First-principles data

Q: What does r2SCAN give for Zn$_{3}$PdIr$_{2}$Zr$_{3}$ (P-62m)?
A: The bare intraband plasma frequency ħω_p is 3.90 eV, the lowest bare plasma energy over all polarisations is 3.22 eV, the energy of the lowest plasmon mode is 13.85 eV, the fraction of incident sunlight absorbed by an opaque specimen is 40 %, the visible light transmittance of a 10 nm film is 22 % and the energy width ΔE of the hyperbolic window is 0.00 eV.

Q: What does r2SCAN give for Sc$_{3}$PTe$_{2}$ (C2/m)?
A: The bare intraband plasma frequency ħω_p is 3.01 eV, the lowest bare plasma energy over all polarisations is 2.15 eV, the energy of the lowest plasmon mode is 16.97 eV, the fraction of incident sunlight absorbed by an opaque specimen is 62 %, the visible light transmittance of a 10 nm film is 51 % and the energy width ΔE of the hyperbolic window is 0.04 eV.

Q: What does r2SCAN give for Pt$_{4}$Sr$_{2}$Ge$_{3}$Sb (P-4m2)?
A: The bare intraband plasma frequency ħω_p is 4.53 eV, the lowest bare plasma energy over all polarisations is 2.45 eV, the energy of the lowest plasmon mode is 14.24 eV, the plasmonic figure of merit −ε′/ε″ at 633 nm is 0.52, the fraction of incident sunlight absorbed by an opaque specimen is 39 % and the visible light transmittance of a 10 nm film is 33 %.

Task: estimate the r²SCAN+rVV10 result for Ba$_{2}$SbAs$_{2}$ (P4/mbm).
Answer: bare intraband plasma frequency ħω_p 2.55 eV, lowest bare plasma energy over all polarisations 2.22 eV, energy of the lowest plasmon mode 11.36 eV, fraction of incident sunlight absorbed by an opaque specimen 55 %, visible light transmittance of a 10 nm film 34 % and energy width ΔE of the hyperbolic window 0.00 eV

Task: estimate the r2SCAN result for PtRh$_{4}$V (Cmmm).
Answer: bare intraband plasma frequency ħω_p 5.42 eV, lowest bare plasma energy over all polarisations 4.44 eV, energy of the lowest plasmon mode 9.25 eV, plasmonic figure of merit −ε′/ε″ at 633 nm 0.59, fraction of incident sunlight absorbed by an opaque specimen 23 % and visible light transmittance of a 10 nm film 8 %

Q: What does r2SCAN give for Zn$_{3}$Cu$_{2}$Pt (P-3m1)?
A: The bare intraband plasma frequency ħω_p is 7.87 eV, the lowest bare plasma energy over all polarisations is 7.67 eV, the energy of the lowest plasmon mode is 13.61 eV, the plasmonic figure of merit −ε′/ε″ at 633 nm is 4.0, the fraction of incident sunlight absorbed by an opaque specimen is 19 % and the visible light transmittance of a 10 nm film is 53 %.

Task: estimate the r2SCAN result for Zr$_{5}$MgSb$_{3}$ (P6$_{3}$/mcm).
Answer: bare intraband plasma frequency ħω_p 2.76 eV, lowest bare plasma energy over all polarisations 2.44 eV, energy of the lowest plasmon mode 17.04 eV, plasmonic figure of merit −ε′/ε″ at 633 nm 0.11, fraction of incident sunlight absorbed by an opaque specimen 45 % and visible light transmittance of a 10 nm film 29 %

Q: What does r2SCAN give for Ta$_{3}$Ti$_{3}$N (Fd-3m)?
A: The bare intraband plasma frequency ħω_p is 2.04 eV, the energy of the lowest plasmon mode is 20.34 eV, the fraction of incident sunlight absorbed by an opaque specimen is 37 %, the visible light transmittance of a 10 nm film is 17 % and the average interband dielectric loss factor ε″ over the 800–2500 nm band is 57.

Q: What does r2SCAN give for Pd$_{3}$La$_{2}$As (Fmmm)?
A: The bare intraband plasma frequency ħω_p is 2.14 eV, the lowest bare plasma energy over all polarisations is 1.22 eV, the energy of the lowest plasmon mode is 10.56 eV, the fraction of incident sunlight absorbed by an opaque specimen is 48 %, the visible light transmittance of a 10 nm film is 29 % and the energy width ΔE of the hyperbolic window is 0.00 eV.

Task: estimate the r2SCAN result for Au$_{5}$Y (P-62m).
Answer: bare intraband plasma frequency ħω_p 5.70 eV, lowest bare plasma energy over all polarisations 5.16 eV, energy of the lowest plasmon mode 10.26 eV, plasmonic figure of merit −ε′/ε″ at 633 nm 0.36, fraction of incident sunlight absorbed by an opaque specimen 37 % and visible light transmittance of a 10 nm film 36 %

Q: What does r2SCAN give for Al$_{4}$NiSr (Pmma)?
A: The bare intraband plasma frequency ħω_p is 3.29 eV, the lowest bare plasma energy over all polarisations is 2.91 eV, the energy of the lowest plasmon mode is 13.73 eV, the fraction of incident sunlight absorbed by an opaque specimen is 42 %, the visible light transmittance of a 10 nm film is 16 % and the energy width ΔE of the hyperbolic window is 0.00 eV.

Q: What does r2SCAN give for CuPd$_{3}$Y$_{3}$ (Imm2)?
A: The bare intraband plasma frequency ħω_p is 3.58 eV, the lowest bare plasma energy over all polarisations is 3.19 eV, the energy of the lowest plasmon mode is 11.13 eV, the plasmonic figure of merit −ε′/ε″ at 633 nm is 0.19, the fraction of incident sunlight absorbed by an opaque specimen is 41 % and the visible light transmittance of a 10 nm film is 33 %.